Simulation summary

the study of a defect (r²SCAN, along one configuration coordinate) predicts that Mg replacing Ga in rubidium gallium oxide (RbGaO2) in Pbca has a width of the defect's emission band at half its height, at 300 K of 0.63 eV and a defect's Huang-Rhys factor of 18.9.